Crystal  Space group  Functional  Result
rhombohedral intermetallic VMn4Co10Ga5  R-3m, #166  r²SCAN  V 3d PDOS per atom integrated over occupied states 3.9; normalized first moment of the occupied V 3d projected density of states about EF -2.43 eV; Mn 3d PDOS per atom integrated over occupied states 5.7; normalized first moment of the occupied Mn 3d projected density of states about EF -2.30 eV; Co 3d PDOS per atom integrated over occupied states 7.9; normalized first moment of the occupied Co 3d projected density of states about EF -1.92 eV
monoclinic ordered Ag3AuSe1.5S0.5  C2, #5  r²SCAN  S 3p PDOS per atom integrated over occupied states 4.9; band center ε_3p − E_VBM of occupied S states -3.46 eV
monoclinic Bi3AsTe3  P2_1/m, #11  r2SCAN+rVV10  As 4p PDOS per atom integrated over occupied states 3.7; band center ε_4p − E_VBM of occupied As states -2.59 eV; Te 5s PDOS per atom integrated over occupied states 1.9; band center ε_5s − E_VBM of occupied Te states -10.55 eV; Te 5p PDOS per atom integrated over occupied states 4.3; band center ε_5p − E_VBM of occupied Te states -2.04 eV
cubic thallium lead plutonium oxide Tl4PbPu3O12  Im-3m, #229  r2SCAN+U  O 2p PDOS per atom integrated over occupied states 4.5; band center ε_2p − E_VBM of occupied O states -2.55 eV
η-Ti3NiAl2N  -  r²SCAN  Ti 3d PDOS per atom integrated over occupied states 2.8; normalized first moment of the occupied Ti 3d projected density of states about EF -1.96 eV; Ni 3d PDOS per atom integrated over occupied states 8.8; normalized first moment of the occupied Ni 3d projected density of states about EF -2.38 eV; Al 3p PDOS per atom integrated over occupied states 2.6; normalized first moment of the occupied Al 3p projected density of states about EF -3.11 eV
tetragonal barium thorium fluoride Ba2ThF8  I4/mmm, #139  r²SCAN  F 2p PDOS per atom integrated over occupied states 5.6; band center ε_2p − E_VBM of occupied F states -0.98 eV
Cs2KFe(CN)6  P21/c  r²SCAN  Cs 5p PDOS per atom integrated over occupied states 6.0; band center ε_5p − E_VBM of occupied Cs states -6.88 eV; K 3p PDOS per atom integrated over occupied states 6.0; band center ε_3p − E_VBM of occupied K states -11.38 eV; Fe 3d PDOS per atom integrated over occupied states 6.6; band center ε_3d − E_VBM of occupied Fe states -2.16 eV
tetragonal intermetallic LaIrPdGa2  P4/nmm, #129  r²SCAN  La 5d PDOS per atom integrated over occupied states 2.0; normalized first moment of the occupied La 5d projected density of states about EF -2.78 eV; La 4f PDOS per atom integrated over occupied states 0.2; normalized first moment of the occupied La 4f projected density of states about EF -1.91 eV; Ir 5d PDOS per atom integrated over occupied states 8.1; normalized first moment of the occupied Ir 5d projected density of states about EF -2.57 eV
BaMg3SiN4  I41/a  r²SCAN  Ba 5p PDOS per atom integrated over occupied states 5.9; band center ε_5p − E_VBM of occupied Ba states -11.91 eV; Si 3p PDOS per atom integrated over occupied states 1.1; band center ε_3p − E_VBM of occupied Si states -3.64 eV; N 2p PDOS per atom integrated over occupied states 4.9; band center ε_2p − E_VBM of occupied N states -1.98 eV
tetragonal intermetallic Ca3MgIn2  P4/mmm, #123  r²SCAN  In 5s PDOS per atom integrated over occupied states 1.6; normalized first moment of the occupied In 5s projected density of states about EF -5.25 eV; In 5p PDOS per atom integrated over occupied states 2.9; normalized first moment of the occupied In 5p projected density of states about EF -1.49 eV
tetragonal intermetallic Rh6IrCu  P4/mmm, #123  r²SCAN  Rh 4d PDOS per atom integrated over occupied states 8.2; normalized first moment of the occupied Rh 4d projected density of states about EF -3.01 eV; Ir 5d PDOS per atom integrated over occupied states 7.7; normalized first moment of the occupied Ir 5d projected density of states about EF -3.85 eV; Cu 3d PDOS per atom integrated over occupied states 9.7; normalized first moment of the occupied Cu 3d projected density of states about EF -2.70 eV
tetragonal calcium ruthenium rhodium arsenide CaRuRhAs2  I-4m2, #119  r²SCAN  Ru 4d PDOS per atom integrated over occupied states 7.5; normalized first moment of the occupied Ru 4d projected density of states about EF -2.83 eV; Rh 4d PDOS per atom integrated over occupied states 8.3; normalized first moment of the occupied Rh 4d projected density of states about EF -3.34 eV; As 4s PDOS per atom integrated over occupied states 1.7; normalized first moment of the occupied As 4s projected density of states about EF -12.16 eV